Au3Ag2 in I4/mmm | HSE06 | volume 17.6 Å³ per atom
YBiS3 in P2_1/m, No. 11 | r2SCAN + spin-orbit coupling | undoped Seebeck coefficient (900 K) 44 μV/K
Mo3Ge2Si4 in I4/mmm, No. 139 | r²SCAN | density of states within about 0.4 eV of the Fermi level 0.128 states/eV per atom
amorphous 51.5Ta2O5-48.5HfO2 (mol%) | r2SCAN+rVV10 (remark: a learned potential made the glass) | harmonic heat capacity (500 K) 0.337 J/(g K) | harmonic heat capacity (600 K) 0.350 J/(g K)
Mg2Sc6O in Fm-3m | PET-OMAD-S (machine-learned potential) | volume 20.2 Å³ per atom
Hf3TaCN3 in Pmmm, No. 47 | HSE06 | lowest optical phonon at the zone centre (negative if imaginary) 84.22 cm⁻¹
ScMn4Ge6 in I-42m, No. 121 | r²SCAN | mean Bader basin volume (Sc) 12.5 Å³ | mean Bader basin volume (Mn) 12.2 Å³ | mean Bader basin volume (Ge) 19.4 Å³
W (100) [Pm-3n] covered by hexagonal NdGa2 (0001), coincidence cell 2 | r2SCAN+rVV10 | work of separation 4.01 J/m² | shortest distance across 2.58 Å | contact potential 0.0891 eV
YTiO3 in Cc, No. 9, at 300 K | r2SCAN+U | lattice thermal conductivity within one 100 nm grain (a) 3.0 W/(m K) | lattice thermal conductivity within one 100 nm grain (b) 2.8 W/(m K) | lattice thermal conductivity within one 100 nm grain (c) 4.1 W/(m K)
Rh3Ni in R-3m | MACE-MPA-0 (machine-learned potential) (remark: without LO-TO splitting) | highest zone-center phonon 248 cm⁻¹
LaIr2B2 in Fddd, No. 70, (111) surface plane, terminated by La over B | r²SCAN | surface energy 1.44 J/m²
LaY2ScSe6 in R3, holes | HSE06 + spin-orbit coupling | Seebeck coefficient at 900 K (doping 1e+18 per cm³) 685 μV/K | Seebeck coefficient at 900 K (doping 1e+19 per cm³) 488 μV/K | Seebeck coefficient at 900 K (doping 1e+20 per cm³) 297 μV/K | Seebeck coefficient at 900 K (doping 1e+21 per cm³) 137 μV/K
BaCu2Ge in Pmmn, No. 59 | r²SCAN | magnetic moment 0.00 μB per atom
Mn2FeCoP2 in Pmc21 | r²SCAN | resistivity times mean free path along worst axis 102 ×10⁻¹⁶ Ω m²
MgTiCo2 in P4/mmm, No. 123 | r²SCAN | bulk modulus 106 GPa
CuScTiS4 in Imma | r²SCAN | volume 18.9 Å³ per atom
LiMn3Cl8 in C2/m, No. 12 | HSE06 | calculated band gap 0.46 eV
TlAg2RuBr8 in P2/m, No. 10 | r2SCAN+rVV10 | formation energy -0.48 eV per atom
CaNiSi3 in Cmmm, No. 65 | r²SCAN | volume 16.7 Å³ per atom
Gd2YN3 in P-3m1, No. 164 | r²SCAN | bulk over shear modulus 1.37 | longitudinal sound speed 6.28 km/s | transverse sound speed 3.82 km/s | mean sound speed 4.22 km/s | Debye temperature 507 K | minimum lattice thermal conductivity 1.3 W/(m K)
Ti3TaSn2 in Cmmm, No. 65 | r²SCAN | shear modulus 56.5 GPa | Young's modulus 148 GPa | Poisson ratio 0.31 | density 8.50 g/cm³ | hydrostatic bulk modulus 129 GPa | universal anisotropy index 1.1
LiRhZnSn in F-43m | r²SCAN | electrons per atom (filled shells, Rh 4d) 8.7 | band centre from the Fermi level (filled shells, Rh 4d) -2.52 eV | electrons per atom (filled shells, Zn 3d) 10 | band centre from the Fermi level (filled shells, Zn 3d) -7.50 eV | electrons per atom (filled shells, Sn 5s) 1.4 | band centre from the Fermi level (filled shells, Sn 5s) -8.27 eV
Zr5SnSb3 in P63/mcm | r²SCAN | formation energy -0.76 eV per atom
zinc tin nitride in P-4m2, No. 115 | r²SCAN | density 6.54 g/cm³ | energy above competing phases 10 meV/atom | cohesive energy 3.63 eV/atom
Sr3Ag2Sc2O5S2 in I4/mmm, No. 139, free carriers (electrons) | r2SCAN + spin-orbit coupling | Seebeck coefficient at 300 K (doping 1e+18 per cm³) -416 μV/K | Seebeck coefficient at 300 K (doping 1e+19 per cm³) -226 μV/K | Seebeck coefficient at 300 K (doping 1e+20 per cm³) -80 μV/K
Sc2Sn5 in Pmmn, No. 59 | r²SCAN | states at Fermi level with spin-orbit coupling 0.39 per eV per atom
ScZr2As2 in P4/mbm, No. 127 | r²SCAN | absorption of a small sphere in water (400 to 700 nm) 13 μm²/μm³ | absorption of a small sphere in water (700 to 1350 nm) 5.1 μm²/μm³
BeSiP2 in I-42d, (110) surface, ending in BeSiP2 over BeSiP2, from the bulk band edges | HSE06 | surface electron affinity 4.16 eV
C14H10N2O in P-1, No. 2 | r2SCAN+rVV10 | elastic constant (C45) -1.2 GPa | elastic constant (C46) -2.2 GPa | elastic constant (C56) 3.0 GPa
orthorhombic Ni2Si (001) covered by hexagonal YCo5 (10-10) | r2SCAN+rVV10 | work of separation 4.76 J/m² | shortest distance across 2.27 Å | contact potential 0.05 eV
MgCd2Te3 in Cc, No. 9, at 300 K | r2SCAN+rVV10 | frequency below which heat is carried (50%) 21 cm-1 | frequency below which heat is carried (90%) 51 cm-1
Mg15In4Sn in P4/mmm, No. 123 | r²SCAN | mean Bader basin volume (Mg) 10.8 Å³ | mean Bader basin volume (In) 56.2 Å³ | mean Bader basin volume (Sn) 57.1 Å³